YSc₂InN₄ (P4̄2m)
functional: r2SCAN
E_form: -1.35 eV/atom

Fe₂As (P4/nmm)
functional: BLYP
E_form: 0.06 eV/atom

CuPdAu₂Ni₂Sn₄ (P3m1), periodic 2/2 multilayer
functional: PBEsol
E_form: -0.21 eV/atom

Fe6AlSn (P4/mmm)
functional: r2SCAN
remark: doubtful: it includes the strain energy of another functional's geometry
E_form: 0.03 eV/atom

Tl₃GdBr₆ (C2)
functional: r2SCAN+rVV10
E_form: -1.38 eV/atom

RbCdSbBr₂Cl₄ (C2)
functional: PBEsol
E_form: -1.21 eV/atom

Ta₂CrCo₃ (R3̄m)
functional: r2SCAN
E_form: -0.06 eV/atom

Pr₃CBr₅ (P1̄)
functional: r2SCAN+rVV10
E_form: -1.81 eV/atom

BaFe₁₂O₁₉ (P6₃mc)
functional: r2SCAN
E_form: -1.79 eV/atom

NbVSe₅ (C2)
functional: PET-OMat-S (machine-learned potential)
E_form: -0.46 eV/atom

Ba₂BiO₃F (P4/nmm)
functional: SevenNet-l3i5 (machine-learned potential)
E_form: -2.35 eV/atom

BaMg₂AgSi (I4mm)
functional: PBEsol+D3(BJ)
remark: doubtful: it includes the strain energy of another functional's geometry
E_form: -0.31 eV/atom

Cd3ZnS4 (P-43m)
functional: r2SCAN
E_form: -0.84 eV/atom

LaAcN₂ (R3̄m)
functional: r2SCAN
E_form: -1.39 eV/atom

RbErBeCl₆ (P3)
functional: r2SCAN+rVV10
E_form: -2.19 eV/atom

HfPo₂ (P6₃mc)
functional: r2SCAN+D4
E_form: -0.65 eV/atom

InAl₂Ga₂N₃As₂ (Cm)
functional: PBEsol
E_form: -0.42 eV/atom

CdSn₂Se₃ (I4/mmm)
functional: vdW-DF2
remark: doubtful: it includes the strain energy of another functional's geometry
E_form: -0.40 eV/atom

SrO₂ (Immm)
functional: r2SCANh
E_form: -2.06 eV/atom
experimental value: SrO2 (I4/mmm): formation enthalpy = -156.4 kcal/mol (single crystal, 298 K)

Sr₅In₂ (Ibam)
functional: r2SCAN
E_form: -0.38 eV/atom

InAlSb (In content 24.4%) (F4̄3m), random mixed crystal
functional: r2SCAN+rVV10
E_form: -0.22 eV/atom

TaPtSe4 (P-3m1), 1 + 1 superlattice
functional: HSE06+D3(BJ)
remark: doubtful: it includes the strain energy of another functional's geometry
E_form: -0.62 eV/atom

SrCuSbTe₃ (P2₁/m)
functional: r2SCAN+rVV10
E_form: -0.69 eV/atom

Tc₃Al₂Si₄ (C2)
functional: r2SCAN
E_form: -0.55 eV/atom

ZrTiAl (Cmcm)
functional: r2SCAN
E_form: -0.34 eV/atom

YSi₂ (Cmcm)
functional: r2SCAN
E_form: -0.52 eV/atom

MgTaRuIr (F-43m)
functional: PBEsol
E_form: -0.51 eV/atom

Sc₃InSe₃S₃ (R3), periodic 2/2 multilayer
functional: PBEsol
E_form: -1.45 eV/atom

Tl₃CeSb₂Te₆ (C2/m)
functional: r2SCAN+rVV10
E_form: -0.56 eV/atom

Co₈SnGe (C2/m)
functional: rVV10
remark: doubtful: it includes the strain energy of another functional's geometry
E_form: 0.19 eV/atom

MgSbF5 (P21/c)
functional: r2SCAN
E_form: -3.02 eV/atom

ZrPt₂In (P4₂/mmc)
functional: r2SCAN
E_form: -0.80 eV/atom